Formula  Space group  Theory  Unit cell volume (22 atoms) [Å³]  Volume per atom [Å³]
Hf8ON2  C2/m  r2SCAN  368.3  16.74